DFT results

[r²SCAN+U+rVV10] Na3MnBr6 (C2/c): electron effective mass at 8° from [101] = 1.8 m_e, electron effective mass at 24° from [10−1] = 2.9 m_e, m_e* along b = 19 m_e
[r²SCAN+rVV10] monoclinic BaPuBr4 (C2/c): effective electron mass in the c direction = 0.82 m_e
[r²SCAN+rVV10] triclinic C4H6N2O7SSr (P-1): electron effective mass at 15° from [111] = 17 m_e
[DFT (r2SCAN)] tetragonal NaPrO2 (I4_1/amd): in-plane electron effective mass m*_ab = 0.48 m_e, effective electron mass in the c direction = 0.34 m_e
[r²SCAN+rVV10] triclinic C6H12MnN8O4 (P-1): electron effective mass at 8° from [01−1] = 0.99 m_e, electron eff. mass (8° off the (100) normal) = 1.8 m_e
[r²SCAN+rVV10] tetragonal TlIn2Br2Cl (I4/mmm): in-plane electron effective mass m*_ab = 0.32 m_e, effective electron mass in the c direction = 0.31 m_e
[DFT (r2SCAN)] tetragonal LiLaMo2O8 (I-4): in-plane electron effective mass m*_ab = 2.8 m_e
[r²SCAN+U] triclinic V2O3F3 (P1): electron effective mass at 9° from [011] = 3.2 m_e, electron effective mass along a direction 17° from [100] = 5.5 m_e, electron effective mass at 26° from the normal to the ac plane = 26 m_e
[DFT (r2SCAN)] orthorhombic ThH2Po (Pmmn): m_e*[100] = 0.29 m_e, m_e* along b = 0.61 m_e, effective electron mass in the c direction = 24 m_e
[r²SCAN+rVV10] monoclinic C16H10ClN3O2Zn (P2_1/m): m_e* along b = 1.8 m_e, electron effective mass at 2° from [10−1] = 2.0 m_e, electron effective mass at 18° from [101] = 5.1 m_e
[r²SCAN+rVV10] monoclinic CsHg3Br7 (C2/m): electron effective mass at 15° from [10−1] = 0.23 m_e, m_e* along b = 0.61 m_e, electron effective mass at 2° from [101] = 0.88 m_e
[r²SCAN+U] orthorhombic BaMnO(BO3) (Pnma): effective electron mass in the c direction = 4.5 m_e, m_e* along b = 6.3 m_e, m_e*[100] = 6.7 m_e
[DFT (r2SCAN)] monoclinic U2NpN6 (C2/m): m_e* along b = 0.94 m_e, m_e* (20° from [001]) = 1.4 m_e, electron eff. mass (20° off the (100) normal) = 7.9 m_e
[DFT (r2SCAN)] Ho3CuSiS7 (P63): in-plane electron effective mass m*_ab = 0.87 m_e, effective electron mass in the c direction = 0.72 m_e
[r²SCAN+U] trigonal GdCrSO6 (P-31c): in-plane electron effective mass m*_ab = 12 m_e, effective electron mass in the c direction = 3.2 m_e
[r²SCAN+rVV10] triclinic La3AuS6 (P-1): conduction-band effective mass at 15° to the b direction = 0.75 m_e, m_e* (3° from [001]) = 1.9 m_e, electron eff. mass (15° off the (100) normal) = 7.0 m_e
[r²SCAN+rVV10] orthorhombic RbY2AgSe4 (Cmcm): m_e*[100] = 0.34 m_e, m_e* along b = 1.3 m_e, effective electron mass in the c direction = 6.7 m_e
[r²SCAN+rVV10] monoclinic C8H5NO6 (C2/c): electron eff. mass (12° off the (100) normal) = 11 m_e, m_e* (12° from [001]) = 18 m_e
[DFT (r2SCAN)] monoclinic Pa2S5 (C2/c): electron effective mass at 22° from [101] = 4.0 m_e, electron effective mass at 17° from [10−1] = 7.1 m_e, m_e* along b = 9.8 m_e
[r²SCAN+rVV10] trigonal Cs3SrSn2Cl9 (P-3m1): in-plane electron effective mass m*_ab = 0.58 m_e, effective electron mass in the c direction = 1.1 m_e
[r²SCAN+rVV10] orthorhombic Ba2ZrSeS3 (Immm): m_e*[100] = 0.17 m_e, m_e* along b = 0.19 m_e
[r²SCAN+rVV10] monoclinic RhIBr2 (C2/m): effective electron mass in the c direction = 1.4 m_e, conduction-band effective mass along the bc-plane normal = 2.1 m_e, m_e* along b = 2.3 m_e
[DFT (r2SCAN)] tetragonal BaLaF5 (P4/mmm): in-plane electron effective mass m*_ab = 8.2 m_e
[r²SCAN+rVV10] monoclinic C5H5N3OS (P2_1/c): electron effective mass at 12° from [10−1] = 0.88 m_e, electron eff. mass (32° off the (100) normal) = 2.0 m_e, m_e* along b = 5.3 m_e